First-principles data

crystal; symmetry; case; theory; remark; result
delta-Y2S3; P21/m; (10-2) surface, ending in S over S and 2 S; r²SCAN; -; specific surface energy 0.5 J/m^2
Na3Cd2TcO6; C2/m; -; r²SCAN; -; spacing between the uppermost valence band and the next one of like spin 0.00 eV
Ba3 Bi1 P1; Pnma; -; r2SCAN+rVV10; -; "bulk-to-shear modulus ratio 2.33; compressional wave velocity 3.00 km/s; transverse speed of sound 1.56 km/s; vm 1.75 km/s; Debye temperature θD 149 K; minimum lattice contribution to the thermal conductivity 0.28 W/(m K)"
Au1 Pd3 Sr4; Pmm2; -; r²SCAN; -; "width of the hyperbolic region 0.00 eV; average interband dielectric loss factor ε″ over the 800–2500 nm band 18"
ruthenium(III) iodide; P63/mcm; -; PBEsol+DMFT; -; "largest paramagnetic-state d-shell local moment at long times 0.363 μB; largest unscreened (instantaneous) d-shell local moment 1.458 μB; mass enhancement m*/m 1.291"
Al1 C1 Cl4 Cu1 O1; P-1; -; r2SCAN+rVV10 shifted to the HSE06 gap; -; "direct-transition absorption onset at α = 1 × 10⁴ cm⁻¹ 5.51 eV; calculated energy difference ΔE (absorption onset minus band gap) 0.01 eV; direct-transition absorption onset at α = 10 × 10⁴ cm⁻¹ 5.56 eV; absorption coefficient at 589 nm from direct transitions 0.00 per μm; limiting efficiency of a 0.5-micrometre-thick solar cell based on the direct absorption spectrum 0.0 %"
As4 Mg1 Si2 Zn1; I-4; at 600 K; r²SCAN; -; "median mean free path of heat-carrying phonons 100 nm; median group velocity of heat-carrying phonons 2.8 km/s; median phonon lifetime (heat-carrying modes) 33 ps"
Cu6 Ga4 La1; P-6m2; -; r²SCAN; -; "real part of the dielectric function at 633 nm -11; ε2 at 633 nm 15"
Ag1 La2 Ru1; P2/m; -; r²SCAN; -; "modulus of the ruthenium nuclear quadrupole coupling e²Qq/h 121 MHz; highest zero-field quadrupole resonance frequency of the Ru nuclei 36.0 MHz; principal component of the electric field gradient at the silver site 2.31 ×10²¹ V/m²; Ag-site field-gradient asymmetry parameter 0.09"
crystalline V3HfN4 on amorphous HfO2; -; -; r2SCAN with HSE06 band edges; "a learned potential made the glass; doubtful"; p-type SBH 4.28 eV
sarcopside ferrous phosphate; -; -; r2SCAN+U; -; elastic stiffness C46 -11.5 GPa
Ca2Cu2Ag; C2/c; -; r²SCAN; -; mean atomic volume 21 A^3/atom